Simulation summary

Calculations on ZnAlON [Pmc21] with r2SCAN yield a mh* (Fröhlich model) of 1.1 m₀ and an electron Fröhlich mass of 0.28 m₀.
Calculations on tetragonal HfZr3O8 [I-42m] with r2SCAN yield a mh* (Fröhlich model) of 2.1 m₀ and an electron Fröhlich mass of 0.96 m₀.